First-principles data

We ran HSE06 on monoclinic SrCO<sub>3</sub> (C2/m, No. 12) and found that its shortest distance between strontium and a neighbouring atom is 2.430 angstrom.